First-principles data

Compound & Space group & System & Method & Result \\
\hline
Cs2HgPdCl6 & I4/mmm & element: Cs & PBEsol, harmonic & ω_upper/ω_lower for the first phonon band gap (PBEsol, 1 if none) 1.07; ZPE (PBEsol) 22.0 meV per atom; vibrational contribution to the entropy at T = 298 K from DFT-PBEsol 473 J/(mol K); isochoric heat capacity at T = 298 K from harmonic lattice dynamics (DFT-PBEsol) 239 J/(mol K); mean vibration frequency ⟨ω⟩ of cesium atoms with the PBEsol functional 41 cm^-1; single-axis r.m.s. vibration amplitude of cesium at 298 K calculated with the PBEsol functional 0.200 angstrom \\
Mo2BaAs2 & Immm, no. 71 & - & PBEsol, harmonic & ω_upper/ω_lower for the first phonon band gap (PBEsol, 1 if none) 1; ZPE (PBEsol) 30.7 meV per atom; vibrational contribution to the entropy at T = 298 K from DFT-PBEsol 172.5 J/(mol K); isochoric heat capacity at T = 298 K from harmonic lattice dynamics (DFT-PBEsol) 117.0 J/(mol K) \\
Cd4Mg2Na3P5 & R-3m, no. 166 & - & PBEsol, harmonic & ω_upper/ω_lower for the first phonon band gap (PBEsol, 1 if none) 1; ZPE (PBEsol) 30.8 meV per atom; vibrational contribution to the entropy at T = 298 K from DFT-PBEsol 517 J/(mol K) \\
TaTiH4 & P4/mmm, no. 123 & element: H & PBEsol, harmonic & ω_upper/ω_lower for the first phonon band gap (PBEsol, 1 if none) 3.71; ZPE (PBEsol) 171.1 meV per atom; vibrational contribution to the entropy at T = 298 K from DFT-PBEsol 67.8 J/(mol K); mean vibration frequency ⟨ω⟩ of hydrogen atoms with the PBEsol functional 1289 cm^-1; hydrogen mean force constant ⟨F⟩ calculated with PBEsol 99 N/m; single-axis r.m.s. vibration amplitude of hydrogen at 0 K calculated with the PBEsol functional 0.1164 angstrom \\